DFT results

- TiMo₂C₂ [C2/c]: DFT (r2SCAN) volume of the unit cell 234.0 Å³, number of formula units Z 4
- KSc₂NbO₆ [C2/m]: r²SCAN+rVV10+SOC volume of the unit cell (40 atoms) 495.8 Å³
- KNa2O(OH) [I4mm]: DFT (r2SCAN) volume of the unit cell (Z = 2) 159.0 Å³
- (SCl₂)(POCl₃) [P-1]: r²SCAN+D4 volume of the unit cell (Z = 2) 411.8 Å³
- Rb₆Fe₂O₅ [Cm]: DFT (r2SCAN) volume of the unit cell 583.8 Å³, number of formula units Z 2
- Zr₂Ir [I4/mcm]: DFT (r2SCAN) volume of the unit cell 244.8 Å³, number of formula units Z 4, volume per atom 20.40 Å³
- ordered Y₂Se₀.₅S₂.₅ [P-1]: DFT-PBEsol volume of the unit cell (10 atoms) 256.0 Å³, volume per atom 25.60 Å³
- Zr2Nb2CN [P3m1]: BEEF-vdW volume of the unit cell 91.59 Å³, number of atoms in the cell 6, volume per atom 15.27 Å³
- Zr₂SiPb [Pmn2₁]: DFT-PBEsol volume of the unit cell (Z = 2) 165.7 Å³
- LuO(IO₃) [C2/m]: hybrid DFT (HSE06) volume of the unit cell (Z = 4) 350.6 Å³, volume per atom 14.61 Å³
- 2H-WS2 [P63/mmc]: r²SCAN+D4 volume of the unit cell (6 atoms) 109.3 Å³, volume per atom 18.22 Å³
- LaAgOTe [P3m1]: MACE-MPA-0 (machine-learned potential) volume of the unit cell (4 atoms) 103.8 Å³